Mn3O4Br (P4/nmm); DFT (PBE); unit cell volume (16 atoms) 275.2 Å³
In₂Fe₃O₆ (P1̄); r2SCAN+U; unit cell volume 133.2 Å³; number of formula units Z 1; volume per atom 12.11 Å³